r2SCAN meta-GGA run on intermetallic HfNb₂Mo (Immm) finished: conventional cell volume (Z = 2) = 145.9 Å³
r2SCAN meta-GGA run on nickel zinc silicide (Ni₃Zn₃Si) (R3̄m) finished: conventional cell volume (hexagonal axes, 21 atoms) = 264.1 Å³
DFT-LDA run on intermetallic NbMo₃ (P4/mmm) finished: conventional cell volume (Z = 1) = 61.75 Å³
PBE+D3(BJ) run on gold bismuth chloride (AuBiCl₄) (Cmmm) finished: conventional cell volume (12 atoms) = 344.8 Å³, volume per atom = 28.74 Å³
r²SCAN+U run on copper vanadium oxide (Cu₇V₆O₁₉) (P1̄) finished: conventional cell volume (32 atoms) = 342.7 Å³, volume per atom = 10.71 Å³
r2SCAN meta-GGA run on W₄GeSi₇ (P4mm) finished: conventional cell volume = 163.4 Å³, number of formula units Z = 1
HSE06 hybrid DFT run on zinc lanthanum vanadium oxide (ZnLa₂VO₆) (R3̄) finished: conventional cell volume (hexagonal axes) = 359.7 Å³, number of formula units Z = 3
DFT (PBE) run on gold lead silicide (AuPb₂Si₂) (Aea2) finished: conventional cell volume (Z = 4) = 473.2 Å³
r2SCAN meta-GGA run on intermetallic Zr₂Cr₃Ir (Cmcm) finished: conventional cell volume (24 atoms) = 391.9 Å³
r²SCAN0 run on CdLiAgSiS₄ (I4̄) finished: conventional cell volume (16 atoms) = 339.1 Å³
r2SCAN meta-GGA run on intermetallic NbAu₂Zn (P4/mmm) finished: conventional cell volume = 66.04 Å³, number of atoms in the cell = 4, volume per atom = 16.51 Å³
EAM (force field) run on intermetallic FePd₃ (P4/mmm) finished: conventional cell volume = 56.13 Å³, number of atoms in the cell = 4, volume per atom = 14.03 Å³
DFT (PBE) run on rock-salt LuSe (Fm3̄m) finished: conventional cell volume = 180.0 Å³, number of atoms in the cell = 8
MACE-MPA-0 (machine-learned potential) run on yttrium oxide (Y₂O₃) (R3̄c) finished: conventional cell volume (hexagonal axes) = 448.4 Å³, number of atoms in the cell = 30, volume per atom = 14.95 Å³
r2SCAN meta-GGA run on intermetallic HfNi₅ (F4̄3m) finished: conventional cell volume (Z = 4) = 289.9 Å³
PET-OMat-S (machine-learned potential) run on intermetallic MgZrBi (P4/nmm) finished: conventional cell volume (6 atoms) = 150.3 Å³
HSE03 run on intermetallic InPd (P6₃/mmc) finished: conventional cell volume = 81.65 Å³, number of atoms in the cell = 4
DFT (PBEsol) run on cadmium zinc telluride (CdZn₂Te₃) (P6₃mc) finished: conventional cell volume (12 atoms) = 359.1 Å³, volume per atom = 29.93 Å³
DFT-LDA run on cadmium silver antimonide (CdAgSb) (F4̄3m) finished: conventional cell volume = 272.1 Å³, number of atoms in the cell = 12, volume per atom = 22.68 Å³
r2SCAN meta-GGA run on KTiTe2 (R3m) finished: conventional cell volume (hexagonal axes, Z = 3) = 365.3 Å³
HSE06 hybrid DFT run on Ru2Sn3Pb (Fmm2) finished: conventional cell volume = 474.5 Å³, number of atoms in the cell = 24, volume per atom = 19.77 Å³
PET-OMat-S (machine-learned potential) run on stannite Cu2CdSnS4 (I-42m) finished: conventional cell volume (Z = 2) = 347.4 Å³
r²SCAN+D4 run on ZnWTe2Cl2 (P3m1) finished: conventional cell volume (Z = 1) = 144.4 Å³
PET-OMAD-S (machine-learned potential) run on YScIn2N4 (I-4m2) finished: conventional cell volume = 203.6 Å³, number of atoms in the cell = 16